First-principles data

monoclinic PuBi2K3Se6 (C2/m) | r2SCAN+rVV10 | conventional cell volume 720.5 Å³ | number of atoms in the cell 24
orthorhombic Pd2K2Ge (Immm) | r²SCAN | unit cell volume (10 atoms) 249.9 Å³
tetragonal PbCa2BaO (P4/mmm) | MACE-MPA-0 (machine-learned potential) | conventional cell volume (5 atoms) 137.1 Å³
trigonal ZnHg2Cd3S6 (P3m1) | r²SCAN | volume of the conventional unit cell (12 atoms) 295.4 Å³